According to DFT-r2SCAN, Sc2GaSi in Amm2 has a reflectance (450 nm) of 43 %, a reflectance (550 nm) of 47 %, a reflectance (633 nm) of 42 % and a reflectance (650 nm) of 42 %. According to DFT-r2SCAN, CaAgSn2 in Cmcm has a reflectance (450 nm) of 56 %, a reflectance (550 nm) of 52 %, a reflectance (633 nm) of 54 % and a reflectance (650 nm) of 54 %.